DFT results

Task: estimate the DFT (r2SCAN) result for Pb5ZrTi4O15 (PZT 20/80) (space group #35) (remark: signs depend on the cell's orientation).
Answer: SHG coefficient d31 -16.2 pm/V, SHG coefficient d32 -16.0 pm/V and SHG coefficient d33 1.48 pm/V

Task: estimate the DFT (r2SCAN) result for CaMg2MoN4 (space group #31) (remark: signs depend on the cell's orientation).
Answer: SHG coefficient d31 6.06 pm/V, SHG coefficient d33 -4.56 pm/V and SHG coefficient d32 3.60 pm/V